DFT results

Within r²SCAN, Nb3SnO6 [P6322] is found to have a cell volume V of 282.2 Å³ and a number of formula units Z of 2. orthorhombic Al₄P₃Sb [Amm2] was studied in PET-OMAD-S (machine-learned potential), where its unit cell volume equals 358.1 Å³ and its number of formula units Z equals 2.